Formula	Symmetry	Case	Functional	Result
tetragonal PoF4 (polonium(IV) fluoride)	#141	-	r2SCAN	calculated direct gap E_g^dir 4.89 eV; bandgap calculated with spin–orbit coupling (SOC) 3.76 eV
orthorhombic ZrSc3	#44	-	r2SCAN	Sc 3d partial density of states at the Fermi level per eV per Sc atom 0.86; Zr 4d partial density of states at the Fermi level per eV per Zr atom 1.16
rhombohedral NpSc3Tl4Te8	#166	-	r2SCAN+rVV10	ΔH_f -1.1 eV per atom
BaMgAsF	P4/nmm	interstitial H	HSE06	trap level E_t − E_v (-/+) 1.26 eV; trap depth E_c − E_t (-/+) 0.94 eV